Computed values

formula & system & experiment & theory & electron effective mass [m0] \\
\hline
rutile-type O$_{2}$Si & at 2 GPa & O2Si (amorphous): electron mass 0.5 m_e (film, tunnelling effective mass, thermally grown thin oxide, Fowler-Nordheim tunnelling) & GGA-PBE & 0.47 \\